First-principles data

SrPd4O8 (space group R-3m); r2SCAN; unit-cell volume (hexagonal axes) 589.4 Å³; number of atoms in the cell 39
CdGa4P4S (space group R3m); r2SCAN; unit-cell volume (hexagonal axes) 633.3 Å³; number of atoms in the cell 30
TaAl (space group Pm-3m); EAM (force field); unit-cell volume 36.20 Å³; number of formula units Z 1; volume per atom 18.10 Å³
Hg3SeS2 (space group C2); r2SCAN; unit-cell volume 315.7 Å³; number of formula units Z 2; volume per atom 26.31 Å³
Fe4Ru7CuSn4 (space group P-43m); r2SCAN; unit-cell volume 235.8 Å³; number of atoms in the cell 16
Sr2NiTeO6 (space group P-1); r2SCAN; unit-cell volume (10 atoms) 123.6 Å³
La4Au2O (space group Cmce); r2SCAN; unit-cell volume 762.7 Å³; number of atoms in the cell 28
δ-WN (space group P-6m2); WC; unit-cell volume (2 atoms) 20.40 Å³
HgIn2Te4 (space group R3); r2SCAN; unit-cell volume (hexagonal axes, 63 atoms) 2448 Å³; volume per atom 38.85 Å³
Y2B3H (space group Cmcm); r2SCAN; unit-cell volume 292.8 Å³; number of atoms in the cell 24
CdSnBr6 (space group R-3); SevenNet-l3i5 (machine-learned potential); unit-cell volume (hexagonal axes, 24 atoms) 754.2 Å³
CsMgCl3 (space group R-3m); MACE-MPA-0 (machine-learned potential); unit-cell volume (hexagonal axes, 45 atoms) 1299 Å³; volume per atom 28.86 Å³
ScMn2OsB4 (space group Cmcm); PBE; unit-cell volume 313.6 Å³; number of atoms in the cell 32
CoNi8In5 (space group Amm2); r2SCAN; unit-cell volume (28 atoms) 407.4 Å³
KSr2AsO (space group P4/mmm); LDA; unit-cell volume (Z = 1) 118.0 Å³; volume per atom 23.60 Å³
Sr16AuZr7O32 (space group P-1); r2SCAN0; unit-cell volume 847.8 Å³; number of formula units Z 1; volume per atom 15.14 Å³
rock-salt ZrC (space group Fm-3m); PBEsol; unit-cell volume 102.0 Å³; number of atoms in the cell 8
Ba3Sb2Te4F4 (space group P3m1); r2SCAN+rVV10; unit-cell volume (13 atoms) 367.4 Å³; volume per atom 28.26 Å³
niter (KNO3); PBE; unit-cell volume (Z = 4) 340.2 Å³
Na3Sb (space group Pmm2); PBE; unit-cell volume (4 atoms) 115.6 Å³
Fr2BiP2 (space group Fmmm); HSE06; unit-cell volume 1767 Å³; number of atoms in the cell 40
4H-SiC (space group P6_3mc); PBE; unit-cell volume 83.96 Å³; number of formula units Z 4; volume per atom 10.49 Å³
B2 ZrRu; PBE; unit-cell volume (2 atoms) 34.89 Å³; volume per atom 17.45 Å³
TiWSi4 (space group F222); LDA; unit-cell volume (Z = 4) 318.8 Å³; volume per atom 13.28 Å³